Simulation summary

IrY8 [P-62m] / r2SCAN meta-GGA / nearest neighbours (Y–Ir) 2.85 Å / nearest neighbours (Y–Y) 3.40 Å
RhYTe [F-43m] / r2SCAN+rVV10 / magnetic moment 0.0 μB/atom
AlZnPS [R3m] / the study of doping limits (r2SCAN, against HSE06's band edges) / p-type doping limit above the valence-band top 0.73 eV / n-type doping limit below the conduction-band bottom 0.69 eV
In2AlGaB2P6 [P1] / AM05 / hole mass (harmonic mean over directions) 0.254 m_e